According to RPBE, the (001) surface of Cr5Si2B6 (Amm2) (slab: large) has a RPBE E$_{ad}$(CO) of -0.73 eV.